DFT results

Iridium replacing aluminum in amorphous Al40O60 (mean over sites) was studied in HSE (remark: this method missed its lab check; a learned potential made the glass), where its ε_vert(-1→0) − E_VBM equals 1.97 eV, its E_CBM − ε_vert(-1→0) equals 3.49 eV, its ε_vert(-2→-1) − E_VBM equals 2.48 eV and its E_CBM − ε_vert(-2→-1) equals 2.99 eV. Sn2Y in Cmmm was studied in r²SCAN, where its mean Bader charge on yttrium atoms equals 1.55 e and its mean Bader charge on tin atoms equals -0.78 e.